Task: estimate the PBEsol+DMFT result for the (11-20) surface plane of CrTi2MoN4 (space group P3m1) (4.2 Å slab).
Answer: electronic specific-heat coefficient γ 22.536 mJ/(mol K²)